DFT results

Task: estimate the r2SCAN meta-GGA result for AlNiFeMn (space group F4̄3m).
Answer: unit-cell volume 188.5 Å³, number of atoms in the cell 16 and volume per atom 11.78 Å³

Task: estimate the DFT (PBEsol) result for MoZrGe (space group I4/mmm).
Answer: unit cell volume (12 atoms) 207.6 Å³

Q: What does GFN1-xTB (tight binding) give for GeSi₃ (space group R3m)?
A: The unit cell volume (hexagonal axes) is 270.4 Å³ and the number of atoms in the cell is 12.

Task: estimate the PET-MAD-S 1.6+D3(BJ) (machine-learned potential) result for LaClAt₂ (space group R3m).
Answer: cell volume (hexagonal axes, Z = 3) 473.9 Å³

Task: estimate the rev-vdW-DF2 result for orthorhombic PdS₂.
Answer: unit cell volume 227.4 Å³ and number of formula units Z 4

Task: estimate the rev-vdW-DF2 result for SnGeSb4Te8 (space group C2/m).
Answer: unit cell volume 891.9 Å³ and number of atoms in the cell 28

Q: What does r2SCAN+rVV10 give for WOBr3 (space group C2/m)?
A: The cell volume (Z = 4) is 495.2 Å³.

Task: estimate the DFT (PBE) result for AlLaGe (space group I4₁md).
Answer: unit cell volume 284.0 Å³ and number of formula units Z 4

Q: What does DFT-LDA give for In₅As₂Sb₃ (space group I4̄m2)?
A: The conventional cell volume is 624.3 Å³ and the number of formula units Z is 2.

Q: What does r2SCAN meta-GGA give for Lu5YN6 (space group C2/m)?
A: The unit cell volume (24 atoms) is 324.5 Å³ and the volume per atom is 13.52 Å³.

Task: estimate the r2SCAN+rVV10 result for Mo₄S₃Te₅ (space group Cm).
Answer: conventional cell volume 545.3 Å³ and number of formula units Z 2

Task: estimate the DFT (PBEsol) result for Co₇Ru (space group P4/mmm).
Answer: volume of the unit cell (Z = 1) 85.93 Å³

Task: estimate the r2SCAN+rVV10 result for EuOBr (space group P4/nmm).
Answer: unit-cell volume 122.7 Å³ and number of atoms in the cell 6

Task: estimate the DFT (PBEsol) result for L12 Zn₃Nb.
Answer: unit cell volume 58.28 Å³ and number of formula units Z 1

Q: What does r2SCAN meta-GGA give for BaC₂ (space group R3̄m)?
A: The unit cell volume (hexagonal axes) is 515.2 Å³ and the number of atoms in the cell is 27.

Task: estimate the MACE-MPA-0 (machine-learned potential) result for Ta₂In₂Sr₃BaO₁₂ (space group I4mm).
Answer: unit-cell volume 575.5 Å³ and number of formula units Z 2

Task: estimate the HSE12s result for Co₃VTa₂ (space group R3̄m).
Answer: volume of the conventional unit cell (hexagonal axes, 18 atoms) 230.2 Å³

Task: estimate the r2SCAN meta-GGA result for Zr₂CIn MAX phase (space group P6₃/mmc).
Answer: unit-cell volume 147.2 Å³ and number of formula units Z 2

Q: What does PET-MAD-S 1.6 (machine-learned potential) give for AlGa₆Sb₇ (space group R3m)?
A: The unit cell volume (hexagonal axes, 42 atoms) is 1218 Å³ and the volume per atom is 28.99 Å³.

Task: estimate the PET-OMAD-S (machine-learned potential) result for Sn3VN (space group C2/m) (remark: doubtful: the cells may differ in a second way, such as a distortion that only some of them made, so their differences needn't come from the stated change).
Answer: volume of the unit cell (20 atoms) 414.4 Å³

Q: What does r2SCAN+rVV10 give for Bi₆LaCa (space group P4/mmm)?
A: The cell volume is 244.0 Å³, the number of formula units Z is 1 and the volume per atom is 30.50 Å³.

Q: What does DFT (PBEsol) give for LaFePdSb2 (space group P4/nmm)?
A: The unit-cell volume (Z = 2) is 205.4 Å³.

Q: What does r2SCAN-L give for Bi2SiO5 (space group Cmc21)?
A: The unit-cell volume is 447.2 Å³, the number of atoms in the cell is 32 and the volume per atom is 13.98 Å³.

Task: estimate the DFT (PBEsol) result for HgMg₇S₂Te₆ (space group Pm).
Answer: cell volume V 489.2 Å³, number of atoms in the cell 16 and volume per atom 30.58 Å³